Simulation summary

| Compound | Symmetry | Case | Theory | Result |
|---|---|---|---|---|
| rhombohedral MgHf(BO$_3$)$_2$ | R$\bar{3}$ | temperature: 300 | DFT-r2SCAN | c-axis phonon thermal conductivity κ$_{ph}$ at T = 300 K (Boltzmann transport equation, r²SCAN meta-GGA) 7.79 W m-1 K-1 |
| tetragonal CuGaGe$_2$N$_4$ | I$\bar{4}$ | temperature: 300 | r2SCAN+rVV10 | c-axis phonon thermal conductivity κ$_{ph}$ at T = 300 K (Boltzmann transport equation, r²SCAN meta-GGA) 26.99 W m-1 K-1; isotope effect P = κ$_{pure}$/κ$_{nat}$ − 1 on the lattice thermal conductivity at 300 K in vdW-corrected r2SCAN 3.0 % |
| orthorhombic Ca$_2$SnO$_4$ | Pbam | temperature: 300, grain: 20 | DFT-r2SCAN | c-axis phonon thermal conductivity κ$_{ph}$ at T = 300 K (Boltzmann transport equation, r²SCAN meta-GGA) 17.01 W m-1 K-1 |
| Cs4GaAlBi4 | P21/m | temperature: 300 | DFT-r2SCAN | c-axis phonon thermal conductivity κ$_{ph}$ at T = 300 K (Boltzmann transport equation, r²SCAN meta-GGA) 0.35 W m-1 K-1 |